Task: estimate the r2SCAN shifted to the HSE06 gap result for Tb(SO₄)(OH) in P2₁/c.
Answer: static refractive index n(0) 1.70, high-frequency dielectric constant 2.89, refractive index at a wavelength of 589 nm 1.72, optical birefringence (λ → ∞) 0.015, birefringence value (Δn) at λ = 589 nm 0.015 and V_d 73

Q: What does r2SCAN shifted to the HSE06 gap give for CaAuF₅ in P-1?
A: The static refractive index n(0) is 1.54, the high-frequency dielectric constant is 2.37, the refractive index at a wavelength of 589 nm is 1.56, the optical birefringence (λ → ∞) is 0.185, the birefringence value (Δn) at λ = 589 nm is 0.201 and the V_d is 45.

Q: What does r2SCAN shifted to the HSE06 gap give for CsBiF₆ in R-3?
A: The static refractive index n(0) is 1.52, the high-frequency dielectric constant is 2.31, the refractive index at a wavelength of 589 nm is 1.54, the optical birefringence (λ → ∞) is 0.011, the birefringence value (Δn) at λ = 589 nm is 0.011 and the V_d is 47.

Task: estimate the r2SCAN shifted to the HSE06 gap result for BaLa2PtO5 in P4/mbm.
Answer: static refractive index n(0) 2.23, high-frequency dielectric constant 4.96, refractive index at a wavelength of 589 nm 2.30, optical birefringence (λ → ∞) 0.030, birefringence value (Δn) at λ = 589 nm 0.036 and V_d 24

Q: What does r2SCAN+U+rVV10 shifted to the HSE06 gap give for MnIn₂Cl₂F₂ in C2/m?
A: The static refractive index n(0) is 2.14, the high-frequency dielectric constant is 4.57, the refractive index at a wavelength of 589 nm is 2.30, the optical birefringence (λ → ∞) is 0.243, the birefringence value (Δn) at λ = 589 nm is 0.384 and the V_d is 8.3.

Task: estimate the r2SCAN+U shifted to the HSE06 gap result for MnHfV₂O₆ in P1.
Answer: static refractive index n(0) 2.19, high-frequency dielectric constant 4.81, refractive index at a wavelength of 589 nm 2.33, optical birefringence (λ → ∞) 0.130, birefringence value (Δn) at λ = 589 nm 0.211 and direct absorption edge (α = 1 μm⁻¹) 2.55 eV

Q: What does r2SCAN+rVV10 shifted to the HSE06 gap give for Na₃HBrCl in P2₁/m?
A: The static refractive index n(0) is 1.56, the high-frequency dielectric constant is 2.44, the refractive index at a wavelength of 589 nm is 1.59, the optical birefringence (λ → ∞) is 0.013, the birefringence value (Δn) at λ = 589 nm is 0.016 and the V_d is 31.

Q: What does r2SCAN shifted to the HSE06 gap give for Ba3SrO4 in Cmmm?
A: The static refractive index n(0) is 1.90, the high-frequency dielectric constant is 3.62, the refractive index at a wavelength of 589 nm is 1.95, the optical birefringence (λ → ∞) is 0.001, the birefringence value (Δn) at λ = 589 nm is 0.001 and the V_d is 28.

Task: estimate the r2SCAN+rVV10 shifted to the HSE06 gap result for PbPaBr₆ in R-3.
Answer: static refractive index n(0) 1.94, high-frequency dielectric constant 3.78, refractive index at a wavelength of 589 nm 1.99, optical birefringence (λ → ∞) 0.005, birefringence value (Δn) at λ = 589 nm 0.003 and V_d 28

Task: estimate the r2SCAN shifted to the HSE06 gap result for Cs₄Hg₂PbSn in Amm2.
Answer: static refractive index n(0) 3.38, high-frequency dielectric constant 11.4, refractive index at a wavelength of 589 nm 3.45, optical birefringence (λ → ∞) 0.853, birefringence value (Δn) at λ = 589 nm 1.814 and direct absorption edge (α = 1 μm⁻¹) 0.79 eV

Task: estimate the r2SCAN shifted to the HSE06 gap with spin–orbit coupling result for Ca₂AgBiS₄ in Fmm2.
Answer: static refractive index n(0) 3.18, high-frequency dielectric constant 10.1, refractive index at a wavelength of 589 nm 3.25, optical birefringence (λ → ∞) 0.351, birefringence value (Δn) at λ = 589 nm 0.199 and direct absorption edge (α = 1 μm⁻¹) 0.79 eV

Task: estimate the r2SCAN+rVV10 shifted to the HSE06 gap result for YNpBr₆ in C2.
Answer: static refractive index n(0) 1.83, high-frequency dielectric constant 3.35, refractive index at a wavelength of 589 nm 1.87, optical birefringence (λ → ∞) 0.060, birefringence value (Δn) at λ = 589 nm 0.074 and V_d 27

Task: estimate the r2SCAN shifted to the HSE06 gap result for CaRh2O4 in Pnma.
Answer: static refractive index n(0) 2.56, high-frequency dielectric constant 6.58, refractive index at a wavelength of 589 nm 2.72, optical birefringence (λ → ∞) 0.045, birefringence value (Δn) at λ = 589 nm 0.033 and V_d 12

Q: What does r2SCAN+rVV10 shifted to the HSE06 gap give for K2Mg3Br8 in C2/m?
A: The static refractive index n(0) is 1.72, the high-frequency dielectric constant is 2.96, the refractive index at a wavelength of 589 nm is 1.75, the optical birefringence (λ → ∞) is 0.004, the birefringence value (Δn) at λ = 589 nm is 0.005 and the V_d is 38.

Q: What does r2SCAN shifted to the HSE06 gap give for NaCuUS₃ in Cmcm?
A: The static refractive index n(0) is 2.41, the high-frequency dielectric constant is 5.79, the refractive index at a wavelength of 589 nm is 2.62, the optical birefringence (λ → ∞) is 0.331, the birefringence value (Δn) at λ = 589 nm is 0.520 and the direct absorption edge (α = 1 μm⁻¹) is 2.45 eV.

Q: What does r2SCAN shifted to the HSE06 gap give for Na₂PdO₂ in Immm?
A: The static refractive index n(0) is 1.99, the high-frequency dielectric constant is 3.98, the refractive index at a wavelength of 589 nm is 2.07, the optical birefringence (λ → ∞) is 0.244, the birefringence value (Δn) at λ = 589 nm is 0.268 and the V_d is 18.

Task: estimate the r2SCAN shifted to the HSE06 gap result for RbCuPdS₅ in P2₁/m.
Answer: static refractive index n(0) 2.70, high-frequency dielectric constant 7.28, refractive index at a wavelength of 589 nm 3.82, optical birefringence (λ → ∞) 0.158, birefringence value (Δn) at λ = 589 nm 1.103 and direct absorption edge (α = 1 μm⁻¹) 2.05 eV

Task: estimate the r2SCAN+U shifted to the HSE06 gap result for AmVSiO₅ in P-1.
Answer: static refractive index n(0) 2.20, high-frequency dielectric constant 4.84, refractive index at a wavelength of 589 nm 3.49, optical birefringence (λ → ∞) 0.462, birefringence value (Δn) at λ = 589 nm 2.762 and direct absorption edge (α = 1 μm⁻¹) 2.08 eV

Task: estimate the r2SCAN shifted to the HSE06 gap result for Pm₆TeO₁₂ in R-3.
Answer: static refractive index n(0) 1.95, high-frequency dielectric constant 3.81, refractive index at a wavelength of 589 nm 1.99, optical birefringence (λ → ∞) 0.014, birefringence value (Δn) at λ = 589 nm 0.013 and V_d 41

Q: What does r2SCAN shifted to the HSE06 gap give for NaAmPO4 in P3m1?
A: The static refractive index n(0) is 1.83, the high-frequency dielectric constant is 3.34, the refractive index at a wavelength of 589 nm is 1.89, the optical birefringence (λ → ∞) is 0.031, the birefringence value (Δn) at λ = 589 nm is 0.029 and the direct absorption edge (α = 1 μm⁻¹) is 3.30 eV.

Q: What does r2SCAN shifted to the HSE06 gap give for Sr₂Al₂SiO₇ in P2₁?
A: The static refractive index n(0) is 1.65, the high-frequency dielectric constant is 2.71, the refractive index at a wavelength of 589 nm is 1.66, the optical birefringence (λ → ∞) is 0.008, the birefringence value (Δn) at λ = 589 nm is 0.008 and the V_d is 65.

Task: estimate the r2SCAN+rVV10 shifted to the HSE06 gap result for GdTeAt in Pmmn.
Answer: static refractive index n(0) 2.58, high-frequency dielectric constant 6.64, refractive index at a wavelength of 589 nm 2.95, optical birefringence (λ → ∞) 0.178, birefringence value (Δn) at λ = 589 nm 0.398 and direct absorption edge (α = 1 μm⁻¹) 2.39 eV

Task: estimate the r2SCAN+U+rVV10 shifted to the HSE06 gap result for Fr2KCrCl6 in Fm-3m.
Answer: static refractive index n(0) 1.74, high-frequency dielectric constant 3.03, refractive index at a wavelength of 589 nm 1.77, V_d 33, direct absorption edge (α = 1 μm⁻¹) 4.45 eV and calculated optical absorption onset relative to E_g 0.29 eV

Q: What does r2SCAN+U shifted to the HSE06 gap give for K₂Mn₃F₈ in C2/m?
A: The static refractive index n(0) is 1.42, the high-frequency dielectric constant is 2.00, the refractive index at a wavelength of 589 nm is 1.42, the optical birefringence (λ → ∞) is 0.014, the birefringence value (Δn) at λ = 589 nm is 0.015 and the V_d is 76.

Task: estimate the r2SCAN shifted to the HSE06 gap result for RaBe₂N₂ in I4/mcm.
Answer: static refractive index n(0) 2.23, high-frequency dielectric constant 4.98, refractive index at a wavelength of 589 nm 2.37, optical birefringence (λ → ∞) 0.116, birefringence value (Δn) at λ = 589 nm 0.129 and direct absorption edge (α = 1 μm⁻¹) 2.39 eV

Q: What does r2SCAN shifted to the HSE06 gap give for Zr₃Au₄Sn₄ in I-42m?
A: The static refractive index n(0) is 4.40, the high-frequency dielectric constant is 19.4, the refractive index at a wavelength of 589 nm is 4.87, the optical birefringence (λ → ∞) is 0.033, the birefringence value (Δn) at λ = 589 nm is 0.604 and the direct absorption edge (α = 1 μm⁻¹) is 1.19 eV.

Task: estimate the r2SCAN+rVV10 shifted to the HSE06 gap result for As₂Se₃ in P-1.
Answer: static refractive index n(0) 2.84, high-frequency dielectric constant 8.04, refractive index at a wavelength of 589 nm 3.23, optical birefringence (λ → ∞) 0.154, birefringence value (Δn) at λ = 589 nm 0.216 and direct absorption edge (α = 1 μm⁻¹) 2.28 eV
Experiment gives As2Se3 (amorphous) a refractive index of 2.81 (at 1560 nm, glass fibre). Experiment gives As2Se3 (phase not stated) an electronic permittivity of 8.8 (along c, 300 K).

Q: What does r2SCAN+rVV10 shifted to the HSE06 gap give for C14H16CuN6S2 in Cmc21?
A: The static refractive index n(0) is 1.77, the high-frequency dielectric constant is 3.15, the refractive index at a wavelength of 589 nm is 1.82, the optical birefringence (λ → ∞) is 0.114, the birefringence value (Δn) at λ = 589 nm is 0.131 and the V_d is 22.

Q: What does r2SCAN+rVV10 shifted to the HSE06 gap give for C₁₈H₂₈N₂Si₂ in P-1?
A: The static refractive index n(0) is 1.74, the high-frequency dielectric constant is 3.04, the refractive index at a wavelength of 589 nm is 1.80, the optical birefringence (λ → ∞) is 0.351, the birefringence value (Δn) at λ = 589 nm is 0.439 and the V_d is 16.

Task: estimate the r2SCAN shifted to the HSE06 gap result for Rb₃CmF₈ in I4/mmm.
Answer: static refractive index n(0) 1.75, high-frequency dielectric constant 3.05, refractive index at a wavelength of 589 nm 1.43, optical birefringence (λ → ∞) 0.058, birefringence value (Δn) at λ = 589 nm 0.300 and direct absorption edge (α = 1 μm⁻¹) 1.17 eV

Task: estimate the r2SCAN+U+rVV10 shifted to the HSE06 gap result for V₃SBr₄Cl₃ in Cm.
Answer: static refractive index n(0) 2.18, high-frequency dielectric constant 4.77, refractive index at a wavelength of 589 nm 2.36, optical birefringence (λ → ∞) 0.241, birefringence value (Δn) at λ = 589 nm 0.421 and direct absorption edge (α = 1 μm⁻¹) 2.40 eV